Simulation summary

Ba2ZnMoO6 (Fm-3m) by a calculation of effective masses (r2SCAN on HSE06's structure, without spin-orbit coupling) => r²SCAN mean hole effective mass m_h* 1.04 m_0, DOS effective mass of electrons m_de 3.38 m_0, smallest principal value of the conduction-band effective mass tensor 1.59 m_0, largest principal value of the conduction-band effective mass tensor 1.59 m_0, CB to CB+1 separation ΔE at the CBM k-point 0.90 eV, valence-band DOS effective mass 9.64 m_0
ordered In₀.₅Ga₀.₅N (P3m1) by a calculation of effective masses (r2SCAN on HSE06's structure, without spin-orbit coupling) => r²SCAN mean hole effective mass m_h* 1.36 m_0, DOS effective mass of electrons m_de 0.09 m_0, smallest principal value of the conduction-band effective mass tensor 0.10 m_0, largest principal value of the conduction-band effective mass tensor 0.10 m_0, CB to CB+1 separation ΔE at the CBM k-point 3.10 eV, valence-band DOS effective mass 2.26 m_0
ordered CdIn₀.₅Al₀.₅S₂ (I4̄2m) by a calculation of effective masses (r2SCAN on HSE06's structure, without spin-orbit coupling) => r²SCAN mean hole effective mass m_h* 0.66 m_0, DOS effective mass of electrons m_de 0.28 m_0, smallest principal value of the conduction-band effective mass tensor 0.25 m_0, largest principal value of the conduction-band effective mass tensor 0.40 m_0, CB to CB+1 separation ΔE at the CBM k-point 1.10 eV, valence-band DOS effective mass 3.46 m_0